Computed values

- Rb₃RuH₇ (Fmm2, orthorhombic): HSE06 calculated band-gap energy 3.98 eV
- Pt₂ZrAl (P6₃/mmc, hexagonal): r2SCAN calculated band-gap energy 0.00 eV
- copper bismuth oxide (P4₂/mbc, tetragonal): HSE06 calculated band-gap energy 3.29 eV; vs observed: Bi2CuO4 (P4/ncc): band gap 1.7 eV
- C₆H₆BNO₄ (P2₁/c, monoclinic): r²SCAN+rVV10 calculated band-gap energy 2.66 eV
- rocksalt tin telluride: HSE06 calculated band-gap energy 0.17 eV; vs observed: band gap 0.3 eV (0 K)
- Mn₃FeS₆ (R3̄, rhombohedral): HSE06 calculated band-gap energy 0.00 eV
- MnCo₂Sn₃ (Cmmm, orthorhombic), +2% biaxial (100) strain at constant perpendicular cell length: LDA calculated band-gap energy 0.00 eV
- HfSnS₂Se₂ (P3̄m1, trigonal): PBE0 calculated band-gap energy 2.19 eV
- CaMnF4 (I4/mcm): HSE06 calculated band-gap energy 5.68 eV
- MgZr₂N(112̄0) surface (R3m, rhombohedral), 8.2 Å slab: HSE06 calculated band-gap energy 0.00 eV
- LaScTcO₆ (C2, monoclinic): HSE06 calculated band-gap energy 1.64 eV
- LaYSiS₅ (P2₁/c, monoclinic): r²SCAN+rVV10 calculated band-gap energy 1.57 eV
- famatinite-type Cu₃AsSe₄, ε_biax = +1% in the (110) plane: PBEsol calculated band-gap energy 0.00 eV; vs observed: unstrained Cu3AsSe4 (I-42m): band gap 0.88 eV (298 K)
- Ga3NPAs (Imm2), (100) surface, 3.7 Å film: r2SCAN calculated band-gap energy 0.83 eV
- In₂Ga₆Se₇S (P3m1, trigonal), ε_biax = +0.5% in the (0001) plane: CAM-B3LYP calculated band-gap energy 3.84 eV
- GaAl3N2P2 (Cm), (010) surface, 5.2 Å film: MS-PBEl calculated band-gap energy 1.87 eV